DFT results

| Compound | Space group | Case | Functional | Remark | Result |
|---|---|---|---|---|---|
| Y4RuCu3 | P4/mmm, tetragonal | neutral vacant Cu site, 2h site at (0.5, 0.5, 0.25), Cu-rich conditions | r²SCAN | - | unrelaxed formation energy 0.84 eV; change of net moment 0.0 μB |
| CaNb4O11 | P6322 | neutral Nb vacancy, site 6g at 0.64 0 0, Nb-rich | r²SCAN | - | unrelaxed formation energy 19.50 eV; change of net moment 1 μB |
| YbOs2Si2 | I4/mmm | neutral Os vacancy, Os-rich | r²SCAN | - | unrelaxed formation energy 1.89 eV; change of net moment 0.0 μB |
| BaIn6 | P4/nbm, tetragonal | neutral vacant In site, Wyckoff position 4g (0.25, 0.25, 0.16), In-rich limit | r²SCAN | Another defect let the crystal relax to a form that is 5 meV per atom lower, so the crystal may be unstable, though in a metal so small a gain may come from the sampling of k-points | unrelaxed formation energy 1.37 eV |
| TaAs | I4_1md, tetragonal | neutral vacant As site, As-rich conditions | r²SCAN | - | unrelaxed formation energy 4.57 eV; change of net moment 0.0 μB |
| SrRu2Ge2 | I4/mmm, tetragonal | neutral vacant Sr site, Sr-rich conditions | r²SCAN | - | unrelaxed formation energy 3.98 eV; change of net moment 0.0 μB |
| Bi2Cr3O8 | P6_3mc, hexagonal | neutral vacant O site, 6c site (0.49, 0.51, 0.59), under O-rich conditions | r²SCAN+U | - | unrelaxed formation energy 3.76 eV; change of net moment 2 μB |
| Li3SmSb2 | P-3m1, trigonal | neutral vacant Sb site, Sb-rich conditions | r²SCAN | - | unrelaxed formation energy 3.74 eV |